{"compound": "Pd5CaSi2", "space_group": "Immm, #71", "method": "r2SCAN", "λ": 0.33, "share of the total EPC constant due to the three lowest-frequency phonon branches [%]": 37, "Tc [K]": 0.00, "anisotropic Tc [K]": 0.00, "phonon-enhanced Sommerfeld coefficient [mJ/(K² mol of formula units)]": 9.0, "DOS at EF summed over both spin channels [per eV per atom]": 0.36}
{"compound": "tricopper silicide", "space_group": "Cmmm, #65", "method": "r2SCAN", "λ": 0.35, "share of the total EPC constant due to the three lowest-frequency phonon branches [%]": 42, "Tc [K]": 0.00, "anisotropic Tc [K]": 0.18, "phonon-enhanced Sommerfeld coefficient [mJ/(K² mol of formula units)]": 3.5, "DOS at EF summed over both spin channels [per eV per atom]": 0.27}
{"compound": "Y5As4P", "space_group": "I4/m, #87", "method": "r2SCAN", "λ": 0.10, "share of the total EPC constant due to the three lowest-frequency phonon branches [%]": 5, "Tc [K]": 0.00, "anisotropic Tc [K]": 0.00, "phonon-enhanced Sommerfeld coefficient [mJ/(K² mol of formula units)]": 1.9, "DOS at EF summed over both spin channels [per eV per atom]": 0.07}
{"compound": "Ag7Pt", "space_group": "Fm-3m, #225", "method": "PBEsol+SOC", "λ": 0.09, "share of the total EPC constant due to the three lowest-frequency phonon branches [%]": 21, "Tc [K]": 0.00, "anisotropic Tc [K]": 0.00, "phonon-enhanced Sommerfeld coefficient [mJ/(K² mol of formula units)]": 4.6, "DOS at EF summed over both spin channels [per eV per atom]": 0.22}
{"compound": "GaLa2P", "space_group": "Cmcm, #63", "method": "r2SCAN", "λ": 0.34, "share of the total EPC constant due to the three lowest-frequency phonon branches [%]": 31, "Tc [K]": 0.00, "anisotropic Tc [K]": 0.20, "phonon-enhanced Sommerfeld coefficient [mJ/(K² mol of formula units)]": 5.9, "DOS at EF summed over both spin channels [per eV per atom]": 0.47}
{"compound": "AuIn2", "space_group": "Fm-3m", "method": "PBEsol+SOC", "λ": 0.39, "share of the total EPC constant due to the three lowest-frequency phonon branches [%]": 54, "Tc [K]": 0.12, "anisotropic Tc [K]": 0.12, "McMillan Tc [K]": 0.14, "Tc (Allen-Dynes) [K]": 0.14, "measured": "superconducting temperature = 0.208 K (fixed-point device reference value)"}